{"compound": "Ti₂N(111)–Pd(001) interface", "method": "r²SCAN+rVV10", "interface distance d_int [Å]": 1.92}